r2SCAN+rVV10 predicts that La4GeAsTe2 (No. 10) has an elastic constant C46 of 20.5 GPa.
HSE06 gives Mg on La's site in orthorhombic LaGaO3 (Pnma) a charge-state transition level (+/−) referenced to the VBM of 0.92 eV and a charge-state transition level (+/−) under the CBM of 4.50 eV.
r²SCAN predicts that ThCr4Al8 (No. 139) has a ΔEf of -0.28 eV per atom.
r²SCAN predicts that SrSnSi3O9 (P-6c2) (at 300 K) has a size of cubic forces relative to harmonic forces in per cent for classical thermal motion of 13, a % of heat-carrying phonon scattering from 4ph processes of 6 and a coherence contribution to lattice thermal conductivity in percent of 11.
r2SCAN with HSE06 band edges gives N on O's site in Ca3SbBO3 (P63/mmc) (remark: further charges may be stable) a full width at half maximum of the emission band at 300 K for electron capture at charge 0 of 0.57 eV.
r2SCAN+rVV10 predicts that SmSF(001) deposited on NaCl(100) has a work of separation of 0.689 J/m^2, a shortest nearest-neighbor distance across the interface of 2.65 Å and a potential step due to the interface dipole of 1.78 eV.
r²SCAN gives La2Pt2O5 (No. 84) a static dielectric constant ε0 of 18.8.
r2SCAN+rVV10 and HSE06 gives K2MnS2 (No. 72) a static dielectric constant ε0 of 6.8.
r2SCAN with spin–orbit coupling gives positive charge carriers (holes) in ordered Cd0.5Zn0.5Te (No. 160) a S at carrier concentration 1e+18 cm⁻³ and T = 300 K of 384 uV/K, a S at carrier concentration 1e+19 cm⁻³ and T = 300 K of 207 uV/K, a S at carrier concentration 1e+20 cm⁻³ and T = 300 K of 102 uV/K and a S at carrier concentration 1e+21 cm⁻³ and T = 300 K of 29 uV/K.
BEEF-vdW gives In4SOTe4 (No. 44) (remark: doubtful: it includes the strain energy of another functional's geometry) an enthalpy of mixing ΔH_mix from the I41md end members In2STe2 and In2OTe2 of 1.399 meV/atom.
r2SCAN+rVV10 predicts that Cs3Tl2Br7 (I4/mmm) has an intraband plasma frequency of 2.26 eV, an rms band velocity at the Fermi level of 6.58 ×10⁵ m/s, a λ × ρ0 of 65.2 ×10⁻¹⁶ Ω m², a ħω_p,min of 0.06 eV, a maximum plasma frequency of 2.76 eV and a ρ0λ along the best axis of 43.5 ×10⁻¹⁶ Ω m².
HSE06 gives CsCa(CO3)2 (No. 15) a maximum absolute local magnetic moment on O (atomic-sphere integration) of 0.16 μ_B.